Within r²SCAN+U, PbPuO4 (Pbcm) is found to have a magnetic moment of 2.00 μB per formula unit.
hexagonal Pd2Si was studied in r2SCAN, where its magnetic moment equals 0.00 μB per formula unit.
Within r2SCAN, GaMn3Ti2 (P6_3/mmc, no. 194) (remark: the magnetic order is undecided) is found to have a magnetic moment of 0.00 μB per formula unit.
Mo5Zr7C12 (P-62m, no. 189) was studied in r2SCAN, where its magnetic moment equals 0.00 μB per formula unit.
Mn2Ti4K2O13 (C2/m, no. 12) was studied in PBE+U (remark: another spin order may be lower), where its magnetic moment equals 6.01 μB per formula unit.
Within r2SCAN, ReTl2Cl6 (Fm-3m, no. 225) (remark: not the ground state) is found to have a magnetic moment of 3.00 μB per formula unit.
CaGa2 (P63/mmc) was studied in r2SCAN, where its magnetic moment equals 0.00 μB per formula unit.
LiBa2InO4 (Fddd) was studied in PBE, where its magnetic moment equals 0.00 μB per formula unit.
PdCsFrBr4 (C2/m, no. 12) was studied in r²SCAN+rVV10, where its magnetic moment equals 0.00 μB per formula unit.
Pa2FeGeO8 (Cmmm, no. 65) was studied in r²SCAN+U, where its magnetic moment equals 0.00 μB per formula unit.
Within r2SCAN, Al4ZrHf (P6_3mc, no. 186) is found to have a magnetic moment of 0.00 μB per formula unit.
Within r²SCAN+rVV10, BaRh2F12 (P-1) is found to have a magnetic moment of 0.00 μB per formula unit.
Within rev-vdW-DF2, CdPb2O2I2 (C2/m, no. 12) is found to have a magnetic moment of 0.00 μB per formula unit.
Li3MgSbO5 (P-1) was studied in r2SCAN, where its magnetic moment equals 0.00 μB per formula unit.
Within r²SCAN+U, PuO(PO4) (Pnma) is found to have a magnetic moment of 0.00 μB per formula unit.
Within r2SCAN, Ti3VFe4 (P4/mmm) is found to have a magnetic moment of 2.28 μB per formula unit.
Within r2SCAN, Be2Zn (Fd-3m) is found to have a magnetic moment of 0.00 μB per formula unit.
Fe2BrF5 (Imm2, no. 44) was studied in r²SCAN+U, where its magnetic moment equals 0.00 μB per formula unit.
TlCsI3 (Pm-3m, no. 221) was studied in r²SCAN+rVV10, where its magnetic moment equals 0.00 μB per formula unit.
Within TASK, Al6CrZr (P4/mmm, no. 123) is found to have a magnetic moment of 2.52 μB per formula unit.
Within r2SCAN, WPbO4 (I4_1/amd, no. 141) is found to have a magnetic moment of 0.00 μB per formula unit.
La5B2O2N4 (C2/m, no. 12) was studied in PBEsol, where its magnetic moment equals 0.00 μB per formula unit.
HfTaMn2 (Fm-3m) was studied in PBEsol, where its magnetic moment equals 0.37 μB per formula unit.
Ni3TeO6 (R3, no. 146) was studied in r²SCAN+U, where its magnetic moment equals 0.00 μB per formula unit.
Within r2SCAN, Zr4O7F (P-43m, no. 215) (remark: the magnetic order is undecided) is found to have a magnetic moment of 0.97 μB per formula unit.
RuVHf2 (P4/mmm, no. 123) was studied in HSE06 (remark: not the ground state), where its magnetic moment equals 2.96 μB per formula unit.
Within r2SCAN, FeRh (I4_1/amd, no. 141) (remark: another spin order may be lower) is found to have a magnetic moment of 4.0 μB per formula unit.
(C6H10N2)Br2 (P-1, no. 2) was studied in r²SCAN+rVV10, where its magnetic moment equals 0.00 μB per formula unit.
Within r2SCAN, CdBa2Li6 (P4/mmm, no. 123) is found to have a magnetic moment of 0.00 μB per formula unit.
Within r2SCAN, LuNbB4 (P6/mmm) is found to have a magnetic moment of 0.00 μB per formula unit.
AgPdTi2 (Fm-3m, no. 225) was studied in optB86b-vdW (remark: another spin order may be lower), where its magnetic moment equals 1.12 μB per formula unit.
Within r2SCAN, Ti3Cd2O8 (C2/m, no. 12) is found to have a magnetic moment of 0.00 μB per formula unit.